| Crystal | Theory | Calculated lower sheet's gap [eV] | Calculated upper sheet's gap [eV] |
|---|---|---|---|
| Mo0.75W0.25Te2 on MoTeS | HSE06 with r2SCAN's spin-orbit shift | 1.49 | 1.33 |